ordered In$_{0.5}$Ga$_{0.5}$F$_3$ (space group R$\bar{3}$, No. 148) by r2SCAN meta-GGA → bulk over shear modulus 0.90, longitudinal sound speed 3.95 km/s, transverse sound speed 2.65 km/s, mean sound speed 2.89 km/s, Debye temperature 366 K, minimum lattice thermal conductivity 0.93 W/(m K)
LiNbO3-type MgTiO3 (space group R3c), Ti on Mg's site by r²SCAN with HSE06 band edges → transition level above valence band (+2/+1) 3.84 eV, transition level below conduction band (+2/+1) 1.27 eV, transition level above valence band (+1/0) 4.22 eV, transition level below conduction band (+1/0) 0.89 eV, transition level above valence band (0/-1) 4.43 eV, transition level below conduction band (0/-1) 0.68 eV